Simulation summary

* CaLaC4 (C2/m): r2SCAN fraction of daylight transmitted by a 10-nm-thick film 95 %, hyperbolic bandwidth 0.10 eV, ⟨ε_2^inter⟩ (800–2500 nm) 6.5
* CaY2ScSe4 (P2/m): r2SCAN fraction of daylight transmitted by a 10-nm-thick film 87 %, hyperbolic bandwidth 0.00 eV, ⟨ε_2^inter⟩ (800–2500 nm) 8.1
* BaMgPtAl (R3m): r2SCAN fraction of daylight transmitted by a 10-nm-thick film 52 %, hyperbolic bandwidth 0.07 eV, ⟨ε_2^inter⟩ (800–2500 nm) 22
* YScS2 (R-3m): r2SCAN fraction of daylight transmitted by a 10-nm-thick film 77 %, hyperbolic bandwidth 0.00 eV, ⟨ε_2^inter⟩ (800–2500 nm) 4.0